Calculated properties

monoclinic Ge1 O8 Sb2 Sr1 (C2/m, #12) by DFT (r2SCAN) => cell volume V 342.5 Å³, number of atoms in the cell 24
GaBNP (P3m1) by DFT (r2SCAN) => volume of the unit cell 47.73 Å³, number of atoms in the cell 4
orthorhombic O4 Ti2 V1 (Fdd2, #43) by r2SCANh => unit cell volume 582.4 Å³, number of formula units Z 8
matlockite-type SrClF (P4/nmm, #129) by DFT-LDA => unit cell volume (Z = 2) 109.8 Å³
orthorhombic Au1 C1 N1 O1 (Cmcm, #63) by rev-vdW-DF2 => volume of the conventional unit cell 250.9 Å³, number of atoms in the cell 16
trigonal Mg4 Se5 Te1 Zn2 (P3m1, #156) by DFT (PBEsol) => unit-cell volume (12 atoms) 310.6 Å³
tetragonal Mg2 Pt1 Zr7 (P4mm, #99) by DFT (r2SCAN) => unit cell volume 222.4 Å³, number of atoms in the cell 10
BPO3F2 (Cc) by DFT (PBE) => volume of the conventional unit cell (28 atoms) 358.4 Å³, volume per atom 12.80 Å³
RhBiSb (P21/c) by DFT (r2SCAN) => volume of the conventional unit cell 286.7 Å³, number of atoms in the cell 12
Au5Cu2 (C2/c) by EAM (force field) => volume of the conventional unit cell (28 atoms) 421.0 Å³, volume per atom 15.04 Å³
triclinic P2 S12 Sc2 Si1 Zr1 (P-1, #2) by r2SCAN+rVV10 => conventional cell volume 796.3 Å³, number of formula units Z 2
ZrV3O9 (P21) by r2SCAN+U => unit cell volume (26 atoms) 347.4 Å³
CsKTc2N4 (I-4) by DFT (r2SCAN) => cell volume 303.8 Å³, number of formula units Z 2
rhombohedral ordered PtGeTe₀.₇₅S₀.₂₅ (R3, #146) by DFT (PBEsol) => volume of the unit cell (hexagonal axes, 36 atoms) 704.8 Å³, volume per atom 19.58 Å³
cubic Ge6 Ho4 Rh7 (Im-3m, #229) by DFT (r2SCAN) => volume of the unit cell 575.6 Å³, number of atoms in the cell 34
w-BN by rVV10 => unit-cell volume (Z = 2) 24.15 Å³